Calculations on TiP2O7 (Pa-3) with r²SCAN yield a me* (DOS) of 3.3 m_0, a 300 K effective density of conduction-band states NC of 1.5e+20 per cm³, an energy separation to the next conduction band of 0.00 eV, a mh* of 9.6 m_0, a hole DOS effective mass of 21 m_0 and a VB effective density of states at 300 K of 2.5e+21 per cm³.
With r²SCAN+rVV10, we obtain for Y6AsTe5 (C2/m) a nearest-neighbour Y–As distance of 2.80 Å and a nearest-neighbour Y–Te distance of 3.06 Å.
Calculations on a Mg(In) center in HgInAsSe (R3m) (in the growth that favours it most) with r²SCAN+rVV10 with HSE06 band edges yield a formation energy (charge +1, Fermi level at VBM) of 2.49 eV, a formation energy (charge 0, Fermi level at VBM) of 1.73 eV and a formation energy (charge -1, Fermi level at VBM) of 1.76 eV.
With HSE, we obtain for PtCo3Al4 (Im-3m) (remark: doubtful: it includes the strain energy of another functional's geometry) a formation energy from the elements of -0.7 eV atom⁻¹.
With HSE, we obtain for AlYGaSn (Pmmm) a calculated VBM–CBM gap of 0.0 eV.
With GGA-PBEsol, we obtain for InAl2As2Sb (Imm2) a maximum phonon frequency at Γ (simulation cell) of 347.8 cm^-1.
Calculations on rock-salt ZnO (Fm-3m) with r²SCAN + spin-orbit coupling yield a 900 K intrinsic carrier concentration of 9.3e+15 per cm³.
Calculations on MgCdZn5Se7 (R3m) with GGA-PBEsol yield a formation energy from the elements of -0.7 eV atom⁻¹.
Calculations on Ti(CO3)2 (P21/c) with HSE yield a calculated VBM–CBM gap of 3.5 eV.
With r²SCAN, we obtain for Rh2Ir9Pt (P4/mmm) a reflectivity at 450 nm of 77 %, a reflectivity at 550 nm of 75 %, a reflectivity at 633 nm of 77 % and a reflectivity at 650 nm of 77 %.
Calculations on CaLaRhGa (Amm2) with r²SCAN yield a number of 5d electrons per lanthanum atom in filled states of 2.3, a centre of gravity of the occupied La 5d states with respect to the Fermi energy of -1.98 eV, a number of 4f electrons per lanthanum atom in filled states of 0.2, a centre of gravity of the occupied La 4f states with respect to the Fermi energy of -1.69 eV, a number of 4d electrons per rhodium atom in filled states of 8.4 and a centre of gravity of the occupied Rh 4d states with respect to the Fermi energy of -2.40 eV.
With r²SCAN+rVV10, we obtain for C5H10CuO6 (P21) a me*[100] of 2.4 m_0.
Calculations on a Si(N) center in beta-Si3N4 with PBE0 yield a trap level Et − Ev (+2/+1) of 0.59 eV and a trap level Et − Ev (+1/-1) of 3.62 eV.
Calculations on CB electrons in γ-CaSO4 (P6222) with HSE06 + spin-orbit coupling yield a maximum PF/τ at 300 K of 3.3 ×10¹⁰ W/(m K² s), a maximum PF/τ at 600 K of 9.0 ×10¹⁰ W/(m K² s) and a maximum PF/τ at 900 K of 16 ×10¹⁰ W/(m K² s).
Calculations on rhombohedral BaGeF6(11-20) deposited on tetragonal BaO2(110) with r²SCAN+rVV10 yield a work of separation per unit area of 0.483 J/m², a shortest distance across the interface of 2.45 Å and an interfacial dipole shift of 1.42 eV.
With r²SCAN+rVV10, we obtain for Rb3Ag2PbCl9 (P-3m1) a Fermi-level DOS including spin-orbit effects of 0.34 per eV per atom.
Calculations on ordered Ba0.2Ca0.8Te (C2/m) (at 300 K) with r²SCAN+rVV10 yield a cubic force at classical thermal amplitudes (% of harmonic) of 19, a 100 × τ_4ph⁻¹/τ_total⁻¹ for heat-carrying modes of 8 and a 100 × κC/(κP + κC) of 4.
With r²SCAN+rVV10, we obtain for antifluorite K2S(111) deposited on cubic MnS(100) a work of separation per unit area of 0.23 J/m², a shortest distance across the interface of 3.41 Å and an interfacial dipole shift of -0.63 eV.
Calculations on GaNbO4 (P2/c) with GGA-PBEsol yield a total (electronic + ionic) dielectric constant of 26.
With r²SCAN, we obtain for CoNi2As4 (C2/m) an average net Bader charge per Co atom of 0.13 e, an average net Bader charge per Ni atom of 0.10 e and an average net Bader charge per As atom of -0.08 e.
With r²SCAN+rVV10, we obtain for AuAsSe (Pca21) a calculated minimum direct band gap of 0.77 eV and a calculated band gap including spin-orbit coupling of 0.44 eV.
With r²SCAN, we obtain for ordered In0.5Ga0.5N (Pmc21) (remark: signs depend on the cell's orientation) a nonlinear optical coefficient d31 of -10.9 pm/V, a nonlinear optical coefficient d33 of -1.87 pm/V and a nonlinear optical coefficient d32 of 0.91 pm/V.
Calculations on Sr2IrO5 (Pna21) with r²SCAN yield a formation energy from the elements of -2.1 eV atom⁻¹.
Calculations on Nb2Zn (P4/nmm) with HSE yield a lowest ω_opt(Γ) (< 0 if imaginary) of 72.05 cm^-1.
Calculations on Na2PdO3 (C2/m) (at 600 K) with r²SCAN yield a median mean free path of heat carriers of 14 nm, a thermal-conductivity-weighted median phonon group velocity of 3.4 km/s and a median τ of heat-carrying phonons of 4.0 ps.
Calculations on LaRhAg (Cmcm) with r²SCAN yield an electric field gradient Vzz at La of -4.23 ×10²¹ V/m², an asymmetry parameter of the electric field gradient at La of 0.62, a magnitude of CQ(La) of 21.0 MHz, a highest NQR transition frequency for La of 4.33 MHz, an electric field gradient Vzz at Rh of -9.24 ×10²¹ V/m² and an asymmetry parameter of the electric field gradient at Rh of 0.88.
With HSE, we obtain for GeVO(PO4) (P-1) a high-frequency dielectric constant of 3.67, a refractive index of 1.91, a Δn of 0.088, a reflectivity below the band gap of 0.098 and an electronic polarisability of 11.2 Å³ per formula unit.
Calculations on V3Fe3Sn4 (P-3m1) with r²SCAN yield a formation energy from the elements of 0.0 eV atom⁻¹.
With OFR2, we obtain for ZrMn2Pd9 (P4/mmm) (+1.2% uniaxial strain along [100]) a density of states within about 0.4 eV of the Fermi energy of 0.705 states/eV per atom, a spin polarization around the Fermi energy of 4.34 % and a highest spin moment of any atom of 3.952 μ_B.
With r²SCAN+rVV10, we obtain for Cs2AgGaCl6 (Fm-3m) a ΔE_hull of 11 meV/atom, a crystal binding energy relative to isolated atoms of 3.27 eV atom⁻¹ and a density of 4.13 g/cm^3.
With r²SCAN+rVV10, we obtain for C32H28N2S4 (P-1) an energy spacing of the two uppermost valence bands of 0.01 eV.
With r²SCAN, we obtain for TiNbMnFe (F-43m) a CIELAB lightness of 83, a colour parameter a* of -3, a CIELAB b* of -1 and a C* of 3.